Simulation summary

r2SCAN+rVV10 run on PS2 [P21, No. 4] finished: shear modulus μ = 9.1 GPa, Young modulus = 22.7 GPa, lateral contraction ratio ν = 0.24, density = 2.37 g/cc, bulk modulus B = 14.7 GPa, elastic anisotropy (universal index) = 2.2
DFT (r2SCAN) run on Heusler AlMnPd2 finished: C_abs/V of a small sphere in water (400–700 nm) = 31 μm²/μm³, C_abs/V of a small sphere in water (700–1350 nm) = 5.1 μm²/μm³
DFT (r2SCAN) run on Mg6ScLa2 [P6/mmm, No. 191] finished: plasma frequency = 3.28 eV, √⟨v_F²⟩ = 3.46 ×10⁵ m/s, figure of merit ρ_0λ = 17.2 ×10⁻¹⁶ Ω m², ħω_p,min = 2.67 eV, ħω_p (max) = 4.25 eV, ρλ along the most favorable axis = 10.7 ×10⁻¹⁶ Ω m²
r2SCAN+rVV10 run on amorphous Hf0.67Al0.27Zr0.06O1.86 (remark: a learned potential made the glass; this method failed its lab check; its conductivities tend to be low) finished: diffuson thermal conductivity (Allen-Feldman) at 300 K = 0.879 W m⁻¹ K⁻¹, thermal diffusivity a (T = 300 K) = 0.341 mm²/s
DD-RSH-CAM run on La2PbO4 [Fd-3m, No. 227] finished: calculated minimum vertical band gap = 4.782 eV
DFT-PBEsol run on Rh4InLiO8 [F-43m, No. 216], neutral H_i center, 28-atom cell, chemical potentials of the pure elements finished: formation energy E_f = 0.8 eV
r2SCAN+U run on PaCo3Na4O8 [C2/m, No. 12] finished: ΔE_hull = 54 meV per atom, density = 5.60 g/cc, SOC-corrected formation energy = -2.048 eV atom⁻¹
DFT (r2SCAN) run on Cs2SiF2Br2Cl2 [Fmmm] (remark: doubtful) finished: hole effective mass m_h* harmonically averaged over directions = 1.520 m0
DFT (r2SCAN) run on RhVNb6 [I4/mmm, No. 139] finished: density of electronic states at ε_F = 0.73 per eV per atom
DFT (r2SCAN) run on SnPd8Sb2 [Cm, No. 8] finished: ⟨V_Bader⟩(Pd) = 16.8 Å^3, ⟨V_Bader⟩(Sn) = 16.2 Å^3, ⟨V_Bader⟩(Sb) = 17.5 Å^3
r2SCAN+rVV10 run on AuCuRb2Br2Cl4 [I4/mmm, No. 139] finished: heat of formation = -1.2 eV atom⁻¹
DFT (r2SCAN) run on GaP [P42/mnm, No. 136] finished: density = 3.91 g/cc, energy relative to competing phases = 91 meV per atom, cohesive energy E_c = 3.55 eV atom⁻¹ [experiment: GaP (F-43m): density 4.13 g/cm³ (theoretical density), cohesive energy 167 kcal/mol]
MACE-MPA-0 (machine-learned potential) run on Pd2Co3Ni2 [C2/m, No. 12] finished: lowest zone-center optical phonon frequency (negative if imaginary) = 122.8 1/cm
hybrid DFT (HSE06) run on Sn2Co2La2C [C2/m, No. 12] finished: calculated band-gap energy = 0.0 eV
DFT (r2SCAN) run on Zr2AsN [P63/mmc, No. 194] finished: V_zz at the Zr nucleus = -0.29 ×10²¹ V/m², η_Q(Zr) = 0.00, Zr quadrupolar coupling constant C_Q (absolute value) = 1.25 MHz, highest nuclear quadrupole resonance frequency of zirconium = 0.374 MHz, V_zz at the As nucleus = -1.53 ×10²¹ V/m², η_Q(As) = 0.00
DFT (r2SCAN) run on cubic VN, dilute Ba_V center (remark: with a chemical potential of -1.42 eV for the replaced atom) finished: heat of solution with respect to the pure elemental solute = 5.68 eV
r2SCAN+rVV10 with HSE06 band edges run on B1 MgO(100) on a cubic MgAl2O4(100) substrate finished: valence band lineup (MgO measured from MgAl2O4) = 1.92 eV, conduction band lineup (MgO measured from MgAl2O4) = 1.34 eV
r2SCAN+rVV10 run on Bi5SnY8 [I-4, No. 82] finished: resistivity–mean free path product along the worst axis = 55.9 ×10⁻¹⁶ Ω m², spin polarisation of the current = 100 %
DFT (r2SCAN) run on GaFe5V4 [P4/mmm, No. 123] finished: d ln M/d ln V = 2.88, bulk modulus B = 115 GPa
DFT-PBEsol run on CdPb2S2Se [Cm, No. 8], +3% (001) biaxial strain, out-of-plane dimension fixed finished: E_strained − E_unstrained = 13.83 meV per atom, avg. in-plane stress (+ = tension) = 2.541 GPa
DFT (r2SCAN) run on HfSr3Ge2O9 [P-3m1, No. 164] finished: Bader partial charge averaged over Sr sites = 1.62 e, Bader partial charge averaged over Hf sites = 2.66 e, Bader partial charge averaged over Ge sites = 2.56 e, Bader partial charge averaged over O sites = -1.41 e
r2SCAN shifted to the HSE06 gap run on RhRb6F12 [P-1, No. 2] finished: lowest photon energy with direct absorption coefficient α_dir ≥ 10 μm⁻¹ = 2.81 eV, coefficient of direct absorption for 589 nm light = 0.00 per μm
r2SCAN+rVV10 run on amorphous Ge25Sb14Se55Te6 (remark: a learned potential made the glass) finished: Born effective charge averaged over Ge atoms = 2.38 e, Born effective charge averaged over Sb atoms = 2.90 e, Born effective charge averaged over Se atoms = -1.69 e, Born effective charge averaged over Te atoms = -1.05 e
DFT (r2SCAN) run on VCuS3 [Pnma, No. 62] finished: ΔE_hull = 81 meV per atom, cohesive energy E_c = 4.21 eV atom⁻¹, density = 3.88 g/cc
r2SCAN+rVV10 run on 1L-WSTe/1L-GeBi2Te4 (remark: unreliable, as it has next to no gap) finished: binding energy between the layers = 16.3 meV/Å², interface spacing = 3.80 Å, interfacial dipole step ΔV = -0.118 eV
DFT (r2SCAN) run on ZnCd4Se2Te3 [R3m, No. 160] finished: average volume per atom = 31 A^3/atom
Boltzmann equation in r2SCAN+D4, with Zr's mass set to 183.8 run on 1T-ZrSe2, temperature: 300, mass of: Zr, mass: 183.8 finished: average lattice thermal conductivity at 300 K (BTE, r2SCAN) with the atomic mass of one element changed = 6.21 W m⁻¹ K⁻¹, phonon thermal conductivity κ_ph in the highest-κ direction at 300 K, from the Boltzmann equation with r2SCAN and a modified mass for one element = 8.54 W m⁻¹ K⁻¹, κ_lat along the lowest-conductivity axis (T = 300 K, BTE, r²SCAN, mass of one atomic species changed) = 1.56 W m⁻¹ K⁻¹, ratio of κ_ph along the most conductive direction to that along the least conductive at 300 K with one element assigned a different mass (Boltzmann transport, r²SCAN meta-GGA) = 5.49, κ_lat (avg., isotopically pure, 300 K, r2SCAN-BTE, mass of one element modified) = 6.31 W m⁻¹ K⁻¹, average phonon linewidth-to-frequency ratio at 300 K from the r2SCAN Boltzmann transport equation with the mass of one element modified = 3.37 %
TASK run on WSTe [Imm2, No. 44] finished: calculated band-gap energy = 1.1 eV
DFT (r2SCAN) run on In3AgY [I4mm, No. 107] finished: bulk modulus B = 69 GPa
DFT (LDA) run on HgBe3Te4 [P-43m, No. 215], biaxially strained by -1.5% in the (110) plane (remark: doubtful) finished: static dielectric constant κ = 11
optPBE-vdW run on MgCoHf4 [P4/mmm, No. 123] finished: density of electronic states g(E) within roughly 0.4 eV on either side of the Fermi level = 0.746 states/eV per atom, near-E_F spin polarization = -3.85 %, maximum site-projected spin moment = 0.629 Bohr magnetons
r2SCAN0 run on alpha-Zn2V2O7 [C2/c], +2% biaxial strain in the (001) plane finished: calculated minimum vertical band gap = 5.255 eV